DFT results

At the r²SCAN+U level, BiEu₂BaNa₃Sb₂ [Amm2] shows a max. magnon speed of 1.0 km s⁻¹ and a lowest magnon velocity of 0.84 km s⁻¹.